{"formula": "half-Heusler ScPdBi", "sg": "F-43m, #216", "xc": "r²SCAN", "total magnetic moment [μB per formula unit]": 0.00}
{"formula": "PuGa2", "sg": "P6/mmm", "xc": "r²SCAN", "total magnetic moment [μB per formula unit]": 5.65}
{"formula": "KMn2Cd2P3", "sg": "R3m", "xc": "r2SCAN+rVV10", "net magnetic moment [μB per formula unit]": 0.00}
{"formula": "beta-Mo2N", "xc": "vdW-DF-cx", "magnetic moment [μB/formula unit]": 0.00}
{"formula": "BaPd3S", "sg": "Pm-3m", "xc": "r²SCAN", "magnetic moment per formula unit [μB]": 0.00}
{"formula": "ilmenite TiFeO3", "sg": "R-3", "xc": "HSE06", "magnetic moment [μB/formula unit]": 4.0}
{"formula": "UWB4", "sg": "Cmmm", "xc": "r²SCAN", "magnetic moment [μB per formula unit]": 0.00}
{"formula": "orthorhombic CoBe4C (cobalt beryllium carbide)", "sg": "Cmcm, #63", "xc": "r²SCAN", "remark": "the magnetic order is undecided", "magnetic moment [μB/formula unit]": 0.9}
{"formula": "La2CrNiO6", "sg": "Fm-3m", "xc": "r²SCAN", "remark": "another spin order may be lower", "magnetic moment per formula unit [μB]": 4.0}
{"formula": "tetragonal BiOCl", "sg": "P4/nmm", "xc": "r²SCAN", "magnetic moment [μB/formula unit]": 0.00}
{"formula": "CrNi6Zn", "sg": "P4/mmm", "xc": "r²SCAN", "magnetic moment per formula unit [μB]": 0.57}
{"formula": "Ba2Sr2O(O2)3", "sg": "P4/mmm", "xc": "HSE06", "net moment per formula unit [μB]": 0.00}
{"formula": "tetragonal Ca2Co14B (calcium cobalt boride)", "sg": "P42/mnm, #136", "xc": "r²SCAN", "magnetic moment per formula unit [μB]": 23.40}
{"formula": "tetragonal Mn2Ni4GaGe (manganese nickel gallium germanide)", "sg": "P4/mmm, #123", "xc": "r²SCAN", "magnetic moment per formula unit [μB]": 9.27}
{"formula": "monoclinic MnVF4 (manganese vanadium fluoride)", "sg": "P2/m, #10", "xc": "r2SCAN+U", "magnetic moment per formula unit [μB]": 0.00}
{"formula": "tetragonal Fe3P (iron phosphide)", "sg": "I-4, #82", "xc": "GGA-PBEsol", "magnetic moment per formula unit [μB]": 5.20}
{"formula": "trigonal LaEuO3 (lanthanum europium oxide)", "sg": "P3m1, #156", "xc": "GGA-PBE", "net magnetic moment [μB per formula unit]": 6.0}
{"formula": "orthorhombic RbTiF4 (rubidium titanium fluoride)", "sg": "Cmcm, #63", "xc": "r2SCAN+U", "total spin moment [μB/formula unit]": 0.00}
{"formula": "tetragonal Mg-Mn-Ru-Ga compound MgMnRu4Ga2", "sg": "P4/mmm, #123", "xc": "r2SCAN+rVV10", "remark": "doubtful; other calculations of this phase find no net moment", "net magnetic moment [μB/formula unit]": 1.27}
{"formula": "Zn2Fe2OTe3", "sg": "P-4m2", "xc": "r²SCAN", "net moment [μB/formula unit]": 0.00}
{"formula": "tetragonal U2SbN2", "sg": "I4/mmm, #139", "xc": "HSE06", "net moment per formula unit [μB]": 3.05}
{"formula": "trigonal KNi2TeO6", "sg": "P312, #149", "xc": "GGA-PBE", "total magnetic moment per formula unit [μ_B]": 3.0}
{"formula": "orthorhombic ScNi2Pt9CuZn3", "sg": "Pmmm, #47", "xc": "r²SCAN", "remark": "the magnetic order is undecided", "total magnetic moment [μB per formula unit]": 0.00}
{"formula": "tetragonal Cu6Ni2Al3GeS12", "sg": "I-4, #82", "xc": "r²SCAN", "magnetic moment per formula unit [μB]": 0.00}